Within r2SCAN meta-GGA, hexagonal Ti$_6$GeBi$_2$ (P$\bar{6}$2m) is found to have a (ρλ)_max (worst transport axis) of 46.8 ×10⁻¹⁶ Ω m².

a monoclinic Rh$_2$Y$_5$O$_{12}$(100) slab (C2/m) (terminated by 2 Y over 2 O) was studied in r2SCAN meta-GGA, where its vacuum work function equals 3.5 eV.

Within DFT-LDA, tetragonal ordered Hf$_{1.5}$Ti$_{0.5}$Rh (P4mm) ((001) plane strained biaxially by -1.5%) is found to have a DOS within ~0.2 eV of E$_F$ of 0.666 states/eV per atom.

monoclinic In$_3$YS$_6$ (P2$_1$/m) was studied in r²SCAN + SOC, where its Seebeck coefficient along the most conductive principal axis at 900 K without doping equals -504 μV/K, its thermopower S at 900 K (undoped, direction of second-highest electrical conductivity) equals -630 μV/K and its Seebeck coefficient α without doping (third most conductive axis, T = 900 K) equals -524 μV/K.

Within r2SCAN meta-GGA, tetragonal Hg$_2$GeSiP$_4$ (I$\bar{4}$) is found to have an elastic constant C$_{11}$ of 120 GPa, an elastic constant C$_{12}$ of 58.0 GPa, an elastic constant C$_{13}$ of 62.3 GPa, an elastic constant C$_{33}$ of 112 GPa, an elastic constant C$_{44}$ of 56.9 GPa and an elastic constant C$_{66}$ of 57.3 GPa.

Within r²SCAN + SOC, monoclinic HfLi$_2$S$_3$ (C2/c) is found to have a spin-orbit splitting energy Δ$_0$ of the valence band of 0.16 eV, a valence-band spin splitting Δ$_v$ of 0.00 meV, a k-linear spin-splitting coefficient of the valence band of 0.00 eV Å, a SOC-induced conduction-band spin splitting of 0.00 meV and a linear spin-splitting coefficient of the conduction band of 0.00 eV Å.

tetragonal AlIn$_2$Pt$_9$ (P4/mmm) was studied in r2SCAN meta-GGA, where its bulk modulus K equals 227 GPa.

Within HSE06 + SOC, conduction electrons in tetragonal CsSbClF$_3$ (I$\bar{4}$2m) is found to have a thermopower S with 1e+18 carriers/cm³ at 900 K of -745 μV/K, a thermopower S with 1e+19 carriers/cm³ at 900 K of -547 μV/K, a thermopower S with 1e+20 carriers/cm³ at 900 K of -348 μV/K and a thermopower S with 1e+21 carriers/cm³ at 900 K of -149 μV/K.

Within HSE06 hybrid DFT, TaMn3Ge2C2 (P3m1) (remark: doubtful) is found to have a volume of 13 Å^3/atom.

Within PET-OMat-S+D3(BJ) (machine-learned potential), tetragonal Ga$_2$CdSiAs$_4$ (I$\bar{4}$2m) is found to have a bulk modulus K of 65 GPa.

Within HSE06 hybrid DFT, Chevrel phase Mo$_6$CdSe$_8$ is found to have a computed electronic band gap of 0.0 eV.

LaCoGeN (P4/nmm) was studied in r2SCAN meta-GGA, where its E$_f$ equals -0.9 eV atom⁻¹.

Zr6GaTe2 (P-62m) was studied in r2SCAN meta-GGA, where its density of states at the Fermi energy including spin-orbit interaction equals 0.78 per eV per atom.

tetragonal NiLaO$_2$ (P4/mmm) was studied in DFT-LDA, where its minimum optical phonon frequency ω$_{min}$ at the Γ point (imaginary modes negative) equals 111.2 cm⁻¹.

Within r2SCAN meta-GGA, trigonal AgNbAs$_2$O$_8$ (P$\bar{3}$m1) is found to have a V$_{zz}$ at the Ag nucleus of -2.33 ×10²¹ V/m², an EFG asymmetry parameter η at the Ag site of 0.00, a V$_{zz}$ at the Nb nucleus of 1.27 ×10²¹ V/m², an EFG asymmetry parameter η at the Nb site of 0.00, an abs(C$_Q$) for Nb of 9.83 MHz and a Nb NQR frequency ν$_{NQR}$ (highest line) of 1.64 MHz.

Within r2SCAN meta-GGA, AgCuF6 (P312) is found to have a pressure coefficient of the band gap dE_g/dP of 8.8 meV/GPa, a computed band gap volume deformation potential of -0.65 eV, a computed change in the smallest direct energy gap per unit volumetric strain of 0.04 eV, a logarithmic derivative of the magnetic moment with respect to volume of -0.34 and a bulk modulus B of 73.7 GPa.